## FeB2 [R-3m]
GGA-PBEsol results
cell volume (hexagonal axes): 134.6 Å³
number of atoms in the cell: 18